Calculated properties

| Crystal | Space group | Theory | Result |
|---|---|---|---|
| Ir3SnSr2 | R-3m | r2SCAN meta-GGA | avg. Bader vol. (Sr) 16.7 Å^3; avg. Bader vol. (Ir) 23.4 Å^3; avg. Bader vol. (Sn) 19.2 Å^3 |
| C8H12CuN6O8 | P21/c | r²SCAN+rVV10 | avg. Bader vol. (Cu) 9.3 Å^3; avg. Bader vol. (C) 9.3 Å^3; avg. Bader vol. (O) 15.2 Å^3; avg. Bader vol. (N) 10.7 Å^3; avg. Bader vol. (H) 4.1 Å^3 |
| CuLaZn3 | P63/mmc | r2SCAN meta-GGA | avg. Bader vol. (La) 22.7 Å^3; avg. Bader vol. (Cu) 14.9 Å^3; avg. Bader vol. (Zn) 18.5 Å^3 |
| (NH4)2Fe(C2O4)Cl3·2H2O | P21/m | r²SCAN+U+rVV10 | avg. Bader vol. (N) 16.2 Å^3; avg. Bader vol. (H) 2.5 Å^3; avg. Bader vol. (Fe) 8.4 Å^3; avg. Bader vol. (C) 5.2 Å^3; avg. Bader vol. (O) 17.1 Å^3; avg. Bader vol. (Cl) 32.2 Å^3 |
| Nb5Se4 | I4/m | r2SCAN meta-GGA | avg. Bader vol. (Nb) 15.2 Å^3; avg. Bader vol. (Se) 23.6 Å^3 |
| GaPd4Si | Pnma | r2SCAN meta-GGA | avg. Bader vol. (Pd) 16.3 Å^3; avg. Bader vol. (Ga) 12.2 Å^3; avg. Bader vol. (Si) 9.9 Å^3 |
| YRuGa2 | P21/m | r2SCAN meta-GGA | avg. Bader vol. (Y) 15.2 Å^3; avg. Bader vol. (Ru) 21.4 Å^3; avg. Bader vol. (Ga) 17.7 Å^3 |
| ScVCo2Sb2 | Pmn21 | r2SCAN meta-GGA | avg. Bader vol. (Sc) 10.8 Å^3; avg. Bader vol. (V) 11.4 Å^3; avg. Bader vol. (Co) 15.4 Å^3; avg. Bader vol. (Sb) 24.8 Å^3 |
| Al3Lu3PtSi2 | P-62m | r2SCAN meta-GGA | avg. Bader vol. (Lu) 14.8 Å^3; avg. Bader vol. (Pt) 34.8 Å^3; avg. Bader vol. (Al) 9.2 Å^3; avg. Bader vol. (Si) 28.5 Å^3 |
| Ba4Pt2Cl | R-3m | r²SCAN+rVV10 | avg. Bader vol. (Ba) 36.6 Å^3; avg. Bader vol. (Pt) 41.6 Å^3; avg. Bader vol. (Cl) 35.8 Å^3 |
| Ba2La2NiO12W2 | R-3m | r²SCAN+U | avg. Bader vol. (Ba) 21.7 Å^3; avg. Bader vol. (La) 17.8 Å^3; avg. Bader vol. (Ni) 8.2 Å^3; avg. Bader vol. (W) 8.4 Å^3; avg. Bader vol. (O) 12.4 Å^3 |
| Bi2Cs2LiLu | Ibam | r²SCAN+rVV10 | avg. Bader vol. (Cs) 43.2 Å^3; avg. Bader vol. (Li) 4.7 Å^3; avg. Bader vol. (Lu) 19.9 Å^3; avg. Bader vol. (Bi) 62.8 Å^3 |
| YMg6Ni6 | Immm | r2SCAN meta-GGA | avg. Bader vol. (Y) 17.0 Å^3; avg. Bader vol. (Mg) 6.7 Å^3; avg. Bader vol. (Ni) 23.5 Å^3 |
| AuBa6NZn2 | P21/c | r2SCAN meta-GGA | avg. Bader vol. (Ba) 35.4 Å^3; avg. Bader vol. (Au) 42.7 Å^3; avg. Bader vol. (Zn) 54.0 Å^3; avg. Bader vol. (N) 20.8 Å^3 |
| Ca3LiO6Os | R-3c | r2SCAN meta-GGA | avg. Bader vol. (Li) 3.3 Å^3; avg. Bader vol. (Ca) 11.6 Å^3; avg. Bader vol. (Os) 10.3 Å^3; avg. Bader vol. (O) 14.1 Å^3 |
| IO6PdTl | P312 | r2SCAN meta-GGA | avg. Bader vol. (Tl) 31.4 Å^3; avg. Bader vol. (Pd) 11.3 Å^3; avg. Bader vol. (I) 8.9 Å^3; avg. Bader vol. (O) 14.8 Å^3 |
| CaO6TeTi | P-31c | r2SCAN meta-GGA | avg. Bader vol. (Ca) 12.4 Å^3; avg. Bader vol. (Ti) 6.8 Å^3; avg. Bader vol. (Te) 8.4 Å^3; avg. Bader vol. (O) 14.6 Å^3 |
| Cs2S3Si | C2/m | r²SCAN+rVV10 | avg. Bader vol. (Cs) 38.7 Å^3; avg. Bader vol. (Si) 6.0 Å^3; avg. Bader vol. (S) 36.8 Å^3 |
| C18H15AgN4O4 | P-1 | r²SCAN+rVV10 | avg. Bader vol. (Ag) 22.2 Å^3; avg. Bader vol. (C) 9.3 Å^3; avg. Bader vol. (O) 17.5 Å^3; avg. Bader vol. (N) 12.0 Å^3; avg. Bader vol. (H) 5.9 Å^3 |
| Sr4BiTe2Br | I4/mmm | r²SCAN+rVV10 | avg. Bader vol. (Sr) 21.2 Å^3; avg. Bader vol. (Bi) 59.0 Å^3; avg. Bader vol. (Te) 54.0 Å^3; avg. Bader vol. (Br) 42.4 Å^3 |
| MgGa2S4 (magnesium thiogallate) | I-42m | r2SCAN meta-GGA | avg. Bader vol. (Mg) 6.4 Å^3; avg. Bader vol. (Ga) 12.5 Å^3; avg. Bader vol. (S) 30.6 Å^3 |
| Pd2PrSi | Pnma | r2SCAN meta-GGA | avg. Bader vol. (Pr) 19.4 Å^3; avg. Bader vol. (Pd) 20.0 Å^3; avg. Bader vol. (Si) 15.7 Å^3 |
| GaIn2Y5 | Pbam | r2SCAN meta-GGA | avg. Bader vol. (Y) 19.8 Å^3; avg. Bader vol. (In) 41.8 Å^3; avg. Bader vol. (Ga) 38.1 Å^3 |
| PtRhSc2 | P4/mmm | r2SCAN meta-GGA | avg. Bader vol. (Sc) 10.1 Å^3; avg. Bader vol. (Rh) 23.1 Å^3; avg. Bader vol. (Pt) 25.3 Å^3 |
| Pr3Os4Ge13 | Pm-3n | r2SCAN meta-GGA | avg. Bader vol. (Pr) 19.4 Å^3; avg. Bader vol. (Os) 20.4 Å^3; avg. Bader vol. (Ge) 18.7 Å^3 |
| AlB4H16K | Fddd | r2SCAN meta-GGA | avg. Bader vol. (K) 22.2 Å^3; avg. Bader vol. (Al) 4.0 Å^3; avg. Bader vol. (B) 3.8 Å^3; avg. Bader vol. (H) 10.7 Å^3 |
| AlO6Pt2 | Pnnm | r2SCAN meta-GGA | avg. Bader vol. (Pt) 12.2 Å^3; avg. Bader vol. (Al) 3.1 Å^3; avg. Bader vol. (O) 11.0 Å^3 |
| Br6K2PbSr | P21/c | r²SCAN+rVV10 | avg. Bader vol. (K) 22.4 Å^3; avg. Bader vol. (Sr) 19.3 Å^3; avg. Bader vol. (Pb) 25.0 Å^3; avg. Bader vol. (Br) 43.8 Å^3 |
| AgZnF6 | R-3 | r2SCAN meta-GGA | avg. Bader vol. (Ag) 11.2 Å^3; avg. Bader vol. (Zn) 8.1 Å^3; avg. Bader vol. (F) 13.8 Å^3 |
| Mg2HgZn2Se5 | I-4m2 | r²SCAN+rVV10 | avg. Bader vol. (Mg) 6.7 Å^3; avg. Bader vol. (Hg) 26.3 Å^3; avg. Bader vol. (Zn) 14.9 Å^3; avg. Bader vol. (Se) 36.2 Å^3 |
| Au12CrPd3 | P4/mmm | r2SCAN meta-GGA | avg. Bader vol. (Cr) 11.3 Å^3; avg. Bader vol. (Pd) 15.4 Å^3; avg. Bader vol. (Au) 17.7 Å^3 |
| BaYCo4O7 (Y-114) | Cmc21 | r²SCAN+U | avg. Bader vol. (Ba) 24.9 Å^3; avg. Bader vol. (Y) 12.4 Å^3; avg. Bader vol. (Co) 10.6 Å^3; avg. Bader vol. (O) 14.1 Å^3 |